crystal & symmetry & system & functional & remark & result & expt. \\
\hline
C15 LaIr2 & - & - & LDA & - & average DOS within approximately ±0.2 eV of the Fermi level 0.533 states/eV per atom & - \\
NiAs-type SnCu & - & +2% uniaxial strain along [0001], other dimensions held & LDA & - & average DOS within approximately ±0.2 eV of the Fermi level 0.327 states/eV per atom; ⟨vF⟩ 11.58 10⁵ m/s; strain energy per atom 3.226 meV/atom & - \\
rock-salt ScN & Fm-3m & +2.25% biaxial strain in the (001) plane & PBEsol & - & average DOS within approximately ±0.2 eV of the Fermi level 0.026 states/eV per atom; strain energy per atom 15.46 meV/atom; mean in-plane stress σ∥ (positive = tensile) 9.351 GPa & - \\
TiTaCN & P4/mmm, tetragonal & on the lattice of HfTaCN & LDA & - & average DOS within approximately ±0.2 eV of the Fermi level 0.396 states/eV per atom; ⟨vF⟩ 7.136 10⁵ m/s & - \\
(11-20)-oriented CoCuSn2 surface & P-3m1, trigonal & 4.0 Å film & LDA & doubtful & average DOS within approximately ±0.2 eV of the Fermi level 1.001 states/eV per atom & - \\
Pb2ZnSTe2 & P-3m1 & on the lattice of Pb2SnSTe2 & PBEsol & - & average DOS within approximately ±0.2 eV of the Fermi level 0.016 states/eV per atom & - \\
TaRuRhCu & P4mm, tetragonal & - & r2SCAN & - & average DOS within approximately ±0.2 eV of the Fermi level 0.412 states/eV per atom; ⟨vF⟩ 4.118 10⁵ m/s; isotropically averaged Drude plasma energy 3.969 eV; basal-plane Drude plasma energy ħω_p 4.217 eV; ωp ∥ c 3.418 eV; directionally averaged resistivity–mean free path product 15.44 10⁻¹⁶ Ω m² & - \\
NbTiSi2 & Cmmm, orthorhombic & - & WC & - & average DOS within approximately ±0.2 eV of the Fermi level 0.519 states/eV per atom & - \\
IrAgCu2 & P3m1, trigonal & - & PBE & - & average DOS within approximately ±0.2 eV of the Fermi level 0.687 states/eV per atom; ⟨vF⟩ 4.757 10⁵ m/s & - \\
ZrTa2C3 & Immm, orthorhombic & - & PBEsol & - & average DOS within approximately ±0.2 eV of the Fermi level 0.288 states/eV per atom; isotropic shear modulus μ (Hill approximation) 217.6 GPa; modulus of elasticity (Hill average) 528.2 GPa; Voigt-Reuss-Hill Poisson ratio ν_VRH 0.214; polycrystalline longitudinal sound velocity 7.117 km s⁻¹; vt (polycrystal) 4.294 km s⁻¹ & - \\
α-Sn & Fd-3m & - & AM05 & - & average DOS within approximately ±0.2 eV of the Fermi level 0.065 states/eV per atom & - \\
TiMoCu2 & P-6m2, hexagonal & - & r2SCAN+rVV10 & - & average DOS within approximately ±0.2 eV of the Fermi level 0.906 states/eV per atom & - \\
MnZn3 & Pm-3m & - & r2SCAN & not the ground state & average DOS within approximately ±0.2 eV of the Fermi level 0.477 states/eV per atom; ⟨vF⟩ 6.816 10⁵ m/s; spin polarization near EF -44.34 %; maximum spin magnetic moment on a single atom 3.596 μB & MnZn3 (α): ordered moment = 2.5 μB (for Mn, neutron diffraction) \\
Ca3La3Sn2 & Pmmm & -3% biaxial strain in the (001) plane & SCAN & - & average DOS within approximately ±0.2 eV of the Fermi level 0.893 states/eV per atom & - \\
Pt5AlP & P4/mmm, tetragonal & on the lattice of Pt5InP & optB88-vdW & - & average DOS within approximately ±0.2 eV of the Fermi level 0.195 states/eV per atom & - \\
L12-ordered CuAu3 & - & - & LDA & doubtful & average DOS within approximately ±0.2 eV of the Fermi level 0.311 states/eV per atom & - \\